Calculated properties

tetragonal NdRh₂Si₂ [I4/mmm, no. 139] / r2SCAN / neodymium 5d density of states at the Fermi energy per eV per neodymium atom: 0.79 / rhodium 4d density of states at the Fermi energy per eV per rhodium atom: 0.45 / silicon 3p density of states at the Fermi energy per eV per silicon atom: 0.28
rhombohedral In₄SnSe₈ [R3m, no. 160], substitutional I impurity at the Se site (next to 3 In), on 1 of 16 sublattice sites / r2SCAN / substitution energy: -0.2 eV
cubic ScCo₄Pd [F4̄3m, no. 216] / r2SCAN / volume per atom: 13 Å^3/atom
hexagonal Tb (101̄0) deposited on tetragonal Ba₃In₂O₆ (001) / r²SCAN+rVV10 (remark: this method failed a lab check: work of separation) / work of separation per unit area: 1.78 J/m2
ZrRhₓCo₁₋ₓP (x = 0.5) [Pnma, no. 62], randomly substituted solid solution / r2SCAN / mixing enthalpy: 14.7 meV atom⁻¹ / interaction parameter Ω: 0.177 eV per shared site / ρ: 7.72 g cm⁻³ / deviation from Vegard's law, (V − V_Vegard)/V_Vegard: 0.3 %
Co9AuSn2 [P-3m1] / r2SCAN (remark: doubtful: it includes the strain energy of another functional's geometry) / formation energy: 0.2 eV per atom
monoclinic Pd₃PtCu [P2₁/m, no. 11] / r2SCAN / calculated bandgap: 0.0 eV
cubic K₂ScPuO₆ [Fm3̄m, no. 225] / r²SCAN+U / Pu spin moment magnitude (with SOC): 1.13 Bohr magnetons